Simulation summary

Crystal; Symmetry; Functional; Remark; Result
In2MnGeTe5; P3m1; LDA; another spin order may be lower; total spin moment 4.17 μB per formula unit
Ce2ScB4; R-3m; PBE; -; total magnetic moment 0.00 μB/formula unit
TaW7; P4/mmm; r2SCAN+rVV10; -; total magnetic moment 0.00 μB per formula unit
NiFe; Pmma, No. 51; r2SCAN; -; net magnetic moment 3.61 μB/formula unit
U2PdSb4; P-4m2; r2SCAN+rVV10; -; net moment per formula unit 0.00 μB
MnPdAu4Ni6; Pmm2; r2SCAN; another spin order may be lower; total spin moment per formula unit 7.51 μB
Nb3Te2; I4/mmm, No. 139; r2SCAN; -; magnetic moment 0.00 μB/formula unit
MnIr3Ga2; Immm; r2SCAN; -; net moment 0.00 μB/formula unit
CdI2-type vanadium(II) chloride; -; r2SCANh; not the ground state; M_tot 3.0 μB per formula unit
GeBiAt; R-3m, No. 166; rev-vdW-DF2; -; total magnetic moment per formula unit 0.00 μB
Pt2Au4Ga; I4/mmm; r2SCAN; -; magnetic moment per formula unit 0.00 μB
Ni6CoPd; R-3m, No. 166; vdW-DF-C09; another spin order may be lower; total magnetic moment per formula unit 5.49 μB
Co3MgO6; C2/m, No. 12; r2SCAN+U; -; magnetic moment per formula unit 0.00 μB
Mg8Ho3; R-3m, No. 166; r2SCAN+rVV10; 4f moments left out; M_tot 0.00 μB per formula unit
Ni3CoYb2Si4; C222, No. 21; TM; "4f moments left out; another spin order may be lower"; magnetic moment 0.74 μB/formula unit
In2La; Imma, No. 74; r2SCAN; -; net moment m per formula unit 0.38 Bohr magnetons